First-principles data

| formula | space group | theory | formation energy from the elements [eV atom⁻¹] |
|---|---|---|---|
| cubic ordered In$_{0.5}$Ga$_{0.5}$F$_3$ | No. 201 | DFT (r2SCAN) | -2.85 |
| tetragonal Ti$_3$In | No. 139 | PET-OMAD-S (machine-learned potential) | -0.17 |